Pd3NaO4 [Pm-3n] | DFT-r2SCAN | unscreened intraband plasma energy: 2.90 eV | αs (opaque sample): 58 % | daylight transmission at 10 nm thickness: 37 % | mean imaginary part of the interband dielectric function from 800 to 2500 nm: 13
Ag2Sr [P6/mmm] | DFT-r2SCAN | unscreened intraband plasma energy: 5.22 eV | minimum unscreened ħω_p over polarizations: 4.26 eV | lowest bulk plasmon energy: 4.17 eV | width of the transparency window above the plasmon: 0.00 eV | −Re(ε)/Im(ε) at a wavelength of 633 nm: 0.65 | αs (opaque sample): 35 %
In3Cu2Y2 [C2/m] | DFT-r2SCAN | unscreened intraband plasma energy: 3.78 eV | minimum unscreened ħω_p over polarizations: 3.16 eV | lowest bulk plasmon energy: 12.59 eV | −Re(ε)/Im(ε) at a wavelength of 633 nm: 0.33 | αs (opaque sample): 39 % | daylight transmission at 10 nm thickness: 27 %
Cu2AuAlS4 [I-42m] | DFT-r2SCAN | unscreened intraband plasma energy: 2.83 eV | minimum unscreened ħω_p over polarizations: 2.74 eV | lowest bulk plasmon energy: 1.96 eV | width of the transparency window above the plasmon: 1.65 eV | αs (opaque sample): 55 % | daylight transmission at 10 nm thickness: 92 %